Calculated properties

DFT (r2SCAN) predicts that CaCoLa2Sr in P4/mmm has a resistivity–mean free path product along the worst axis of 23.9 ×10⁻¹⁶ Ω m².
r2SCAN+U predicts that CaFe2O12Si4 in C2 has an electron effective mass along [001] of 24 m_0.
PBEsol+DMFT predicts that AgAl4CuNiPt in Pmmm has a largest paramagnetic-state d-shell local moment at long times of 0.018 μ_B, a highest instantaneous on-site magnetic moment of the d electrons of 0.916 μ_B and a quasiparticle mass enhancement 1/Z of 1.033.
r2SCAN+rVV10 predicts that hexagonal YSi2 (10-11) on a cubic SnF3 (111) substrate has a shortest film–substrate distance of 2.24 Å and an interfacial dipole shift of -0.397 eV.
DFT (r2SCAN) gives KO4Rb2Tc in I-4 (at a pressure of 5 GPa) a lowest ω_opt(Γ) (< 0 if imaginary) of 83.12 cm-1, an average high-frequency dielectric constant of 3.283 and an orientationally averaged refractive index in the long-wavelength limit of 1.812.
DFT (r2SCAN) gives H6IrLiMg in P-43m a valence-band separation Ev1 − Ev2 of 0.00 eV.
r2SCAN+rVV10 predicts that amorphous Zn67Al33 oxide (remark: a learned potential made the glass) has a cv (harmonic, 100 K) of 0.247 J/g·K, a cv (harmonic, 150 K) of 0.357 J/g·K, a cv (harmonic, 200 K) of 0.444 J/g·K, a cv (harmonic, 250 K) of 0.512 J/g·K, a cv (harmonic, 300 K) of 0.563 J/g·K and a cv (harmonic, 400 K) of 0.630 J/g·K.
PBEsol+DMFT predicts that F5O2Pd in P1 (uniaxially strained by +1.2% along [001]) has a largest paramagnetic-state d-shell local moment at long times of 0.048 μ_B, a highest instantaneous on-site magnetic moment of the d electrons of 1.020 μ_B and a quasiparticle mass enhancement 1/Z of 1.003.
DFT (r2SCAN) predicts that Gd4N2S2Se in C2/m has an energy separation to the next valence band of the same spin of 0.68 eV.
r2SCAN+rVV10 gives cubic ZnSe (110) on a tetragonal BaSrTi2O6 (100) [perovskite (110)] substrate an ideal work of separation (W_sep) of 0.886 J/m², a shortest film–substrate distance of 2.01 Å and an interfacial dipole shift of 1.86 eV.
r2SCAN+rVV10 predicts that a (011)-oriented surface of HgC4N3H5Cl2 in P2_1/m (outermost layer H, subsurface NH2, HCl (out of HCl2) and C3N, from the bulk band edges) has an E_vac − E_CBM of 3.04 eV.
DFT (r2SCAN) gives Ti2InN in P63/mmc an orientation-averaged linear expansion coefficient α(300 K) of 9.1 ppm/K, a linear thermal expansivity α averaged over the range 300–1000 K of 10.5 ppm/K, a mean linear CTE at 300 K (full QHA) of 9.6 ppm/K, an electronic component αe of the coefficient of thermal expansion of 0.2 ppm/K, a Gruneisen constant at 300 K of 1.62 and a thermal pressure coefficient at 300 K of 3.9 MPa/K.
r2SCAN+rVV10 gives C24H28LiN8S4Sm in I-4 a formation energy from the elements of -0.18 eV atom⁻¹.
hybrid DFT (HSE06) gives CoF6SrZn in P-31c a calculated direct band gap of 5.07 eV.
hybrid DFT (HSE06) gives Vac_O in wolframite indium tantalate (Wyckoff position 4g (0.24, 0.12, 0.6)) (remark: further charges may be stable) an E(2+/0) - E_VBM of 3.33 eV, an E_CBM - E(2+/0) of 1.97 eV, an E(0/1-) - E_VBM of 4.81 eV, an E_CBM - E(0/1-) of 0.48 eV, an E(1-/2-) - E_VBM of 5.00 eV and an E_CBM - E(1-/2-) of 0.30 eV.
LAK predicts that CsS2Sc in R-3m (remark: doubtful: it includes the strain energy of another functional's geometry) has a formation energy from the elements of -1.99 eV atom⁻¹.
hybrid DFT (HSE06) predicts that Ba4O10Sn3 in I4/mmm has a calculated largest energy gap near the Fermi level of 3.220 eV and a calculated E_LUMO − E_HOMO of 3.220 eV.
r2SCAN+rVV10 gives CrHf2Na2Te6 in C2/m an unscreened plasma frequency of 0.67 eV, a r.m.s. Fermi speed of 2.16 ×10⁵ m/s, a figure of merit ρ0λ of 267 ×10⁻¹⁶ Ω m², a lowest Drude plasma frequency of 0.37 eV, a largest principal plasma frequency of 0.88 eV and an electrical resistivity times electron mean free path (ρ·λ) for transport along the best axis of 167 ×10⁻¹⁶ Ω m².
DFT (r2SCAN) gives AuCs2H6Sc in Cm an atomic volume of 22.4 A^3/atom.
HISS+SOC gives BGaTa2 in P6_3/mmc an average DOS within approximately ±0.2 eV of the Fermi level of 0.190 states/eV per atom.
r2SCAN with HSE06 band edges gives C_N in Mg3MoN4 in Pmn2_1 (Wyck. 4b, frac. coords. 0.23 0.68 0.6) a ZPL position for electron capture by a center of charge 0 of 2.53 eV, a dFC (electron capture, initial charge state 0) of 0.51 eV, a mean phonon energy Eph for capture of an electron by the 0 charge state of 72 meV, a Huang–Rhys factor S (lower bound, electron capture, q = 0) of 7.0, a classical activation energy for non-radiative electron capture by a centre of charge 0 of 2.02 eV and a luminescence peak if a centre of charge 0 captures an electron radiatively of 2.02 eV.
DFT (r2SCAN) gives Pd7Ta in I4/mmm a color coordinate L* of 84, a CIE a* of 1, a CIE 1976 b* coordinate of 4 and a CIELAB chroma of 4.
DFT (r2SCAN) gives Na2CeCdO4 in P2/m an average atomic basin volume of sodium from Bader analysis of 8.4 Å³, an average atomic basin volume of cerium from Bader analysis of 15.6 Å³, an average atomic basin volume of cadmium from Bader analysis of 15.0 Å³ and an average atomic basin volume of oxygen from Bader analysis of 15.8 Å³.
DFT-PBEsol gives neutral Pt_Ga (site 1 of 3) in Ca2Ga4InPt3 in P-4m2 (30-atom simulation cell) an average DOS within approximately ±0.4 eV of the Fermi level of 0.449 states/eV per atom.
DFT (r2SCAN) gives CuZn2Ga in P4/mmm a reflectance at 450 nm of 74 %, a reflectance at 550 nm of 71 %, a reflectance at 633 nm of 74 % and a reflectance at 650 nm of 74 %.
r2SCAN+SOC gives TaNbV2N4 in Pmm2 a formation energy from the elements of -1.31 eV atom⁻¹.
DFT (r2SCAN) gives Tm2Au2In in P4/mbm a ⟨q_Bader⟩(Tm) of 1.69 e, a ⟨q_Bader⟩(Au) of -1.55 e and a ⟨q_Bader⟩(In) of -0.28 e.
hybrid DFT (HSE06) predicts that BaBr8Na2Np in P2/m has a calculated direct band gap of 2.09 eV.
r2SCAN+rVV10 shifted to the HSE06 gap gives C8H22CeCl3O3 in P-1 a long-wavelength limit of the optical refractive index n∞ of 1.52, a high-frequency dielectric constant of 2.31, an index of refraction n for 589 nm light of 1.53, a birefringence in the long-wavelength limit of 0.028, a birefringence Δn at 589 nm of 0.029 and an Abbe coefficient of 85.
DFT (r2SCAN) predicts that Al2N3Y in Cmc2_1 (remark: signs depend on the cell's orientation) has a d33 coefficient for second-harmonic generation of -3.50 pm/V, a d31 coefficient for second-harmonic generation of 2.92 pm/V and a d32 coefficient for second-harmonic generation of 2.43 pm/V.
DFT (r2SCAN) gives LuPtIn in P-62m a Lu 5d partial density of states at the Fermi level per eV per Lu atom of 0.87, a Lu 4f partial density of states at the Fermi level per eV per Lu atom of 0.004, a Pt 5d partial density of states at the Fermi level per eV per Pt atom of 0.22, an In 5s partial density of states at the Fermi level per eV per In atom of 0.023 and an In 5p partial density of states at the Fermi level per eV per In atom of 0.70.
hybrid DFT (HSE06) gives FeNa2O8RaV2 in C2/m a calculated energy band gap of 2.20 eV.